r2SCAN with HSE06 band edges gives an As-site vacancy in cubic ordered GaSb₀.₁₂₅As₀.₈₇₅ in F4̄3m (24g site at (0.0, 0.25, 0.25), under growth conditions most favorable to the defect) (remark: further charges may be stable) a charge-state +1 formation energy (EF at the VB maximum) of 1.78 eV and a charge-state 0 formation energy (EF at the VB maximum) of 2.69 eV.
r2SCAN+rVV10 gives cubic CdPo in F4̄3m a cadmium 4d density of states at the Fermi energy per eV per cadmium atom of 0.00 and a polonium 6p density of states at the Fermi energy per eV per polonium atom of 0.005.
PBEsol predicts that tetragonal GeS₂ in P4₁2₁2 has a highest Γ-point phonon frequency of the simulation cell of 419.0 cm⁻¹.
r2SCAN+rVV10 predicts that a-Al–Y–Si–O (20.7 at.% Al, 9.2 at.% Y, 8.4 at.% Si and 61.7 at.% O) (remark: a learned potential made the glass) has a Cahill-Pohl lower limit to the thermal conductivity at 300 K of 1.2 W m-1 K-1, a Cahill–Pohl κ_min in the high-temperature limit of 1.4 W m-1 K-1, a vL of 6.56 km s⁻¹ and a transverse sound velocity of 3.58 km s⁻¹.
r2SCAN+U predicts that Na2LiNpO4 in P2/m has a ΔHf of -2.56 eV atom⁻¹.
r2SCAN predicts that a neutral Y-on-Ag antisite defect (6-fold site) in cubic YAg₅ in F4̄3m (simulation box of 24 atoms) has an average outward displacement of the defect's nearest neighbors of 0.044 Å and a maximum host-atom displacement Δr_max of 0.182 Å.
r2SCAN predicts that orthorhombic HfIrPtCu in Pmmm has an interband contribution to ε2 at 0.5 eV of 9.5, an interband contribution to ε2 at 0.75 eV of 14, an interband contribution to ε2 at 1 eV of 16, an interband contribution to ε2 at 1.25 eV of 18, an interband contribution to ε2 at 1.5 eV of 27 and an interband contribution to ε2 at 2 eV of 35.
r2SCAN gives orthorhombic Zn₂TiSnN₄ in Pmn2₁ a calculated smallest direct gap of 2.31 eV.
r2SCAN predicts that Li incorporated on the Al sublattice in tetragonal Pt₂CuAl in P4/mmm (with 12.5% lithium) has a unit cell dimension a of 3.969 Å, a c-axis lattice parameter of 3.477 Å, an avg. dopant–NN distance (12 neighbors) of 2.701 Å and a volumetric strain based on volume per atom of -0.412 %.
r2SCAN+rVV10, from the Fermi surface predicts that trigonal Cu₃Se₄ in P3̄m1 has a mean plasma frequency of 3.52 eV.
r2SCAN gives tetragonal La₂AlSi₂ in P4/mbm a 400–700 nm absorption cross section per volume of a sphere in water in the small-particle limit of 13 μm²/μm³ and a 700–1350 nm absorption cross section per volume of a sphere in water in the small-particle limit of 3.9 μm²/μm³.
r2SCAN predicts that the (101) surface of orthorhombic ReCoBe in Imma has a surface energy γ of 3.18 J m-2.
r2SCAN+rVV10 shifted to the HSE06 gap predicts that monoclinic RbTlCdO₂ in C2/m has a refractive index at 589 nm at 31° to the c axis of 2.18, a b-axis refractive index at 589 nm of 2.32 and a refractive index at 589 nm in a direction 56° from the a axis of 2.41.
r2SCAN gives monoclinic AgAu₆Zn₂ in C2/m a bulk modulus B0 of 132 GPa.
r2SCAN gives tetragonal YRhAg₂ in P4/mmm a reflectance trough wavelength of 440 nm and a reflectance at the dip of 52 %.
r2SCAN+rVV10 gives orthorhombic Li₂S·5H₂O in Cmcm an EFG Vzz (S) of -1.14 ×10²¹ V/m², an asymmetry parameter η of the S EFG tensor of 0.26, a S quadrupolar coupling magnitude of 1.91 MHz and a highest zero-field quadrupole resonance frequency of the S nuclei of 0.965 MHz.
r2SCAN+U predicts that trigonal Ni₂PdF₆ in P3̄1m has an effective valence band density of states (300 K) of 3e+20 cm^-3, a VB1–VB2 splitting in the spin channel of the VBM of 0.02 eV and an E_VBM − E_VBM(opposite spin) of 0.15 eV.
r2SCAN gives the (111) surface of L12-ordered Cu₃Ag a WF of 4.67 eV.
HSE06+D3(BJ) predicts that As incorporated on the Se sublattice (site 3 of 3) in hexagonal NbMo₃S₂Se₆ in P6̄m2 (1 in every 18 substituted) has a DOS within ~0.4 eV of EF of 0.259 states/eV per atom.
r2SCAN+SOC gives Rb4Br2IClF4 in Amm2 (remark: doubtful) a mh* (harmonic average over directions) of 2.460 m₀.
HSE06 predicts that AgAu5Zn2 in Pbam has a calculated energy gap of 0.00 eV.
r2SCAN gives orthorhombic AgGa₃Al₄ in Imm2 a real part of the relative permittivity at 633 nm of -46 and an imaginary permittivity ε″ at 633 nm of 26.
r2SCAN+rVV10 gives the 155Gd Mössbauer spectrum of trigonal Gd₂SbI₂ in P3̄m1 a δ(Gd) relative to the SmPd₃ source of 0.62 mm/s, an electric quadrupole interaction parameter eQV_zz for gadolinium of -0.19 mm/s, an EFG Vzz (Gd) of -0.43 ×10²¹ V/m² and an asymmetry parameter η of the Gd EFG tensor of 0.00.
r2SCAN+rVV10 gives the tetragonal WO₃(001)/cubic SrTiO₃(100) interface a work of separation per unit area of 1.83 J m-2, a d_min (film–substrate) of 1.88 Å and an interface dipole (ID) of 4.13 eV.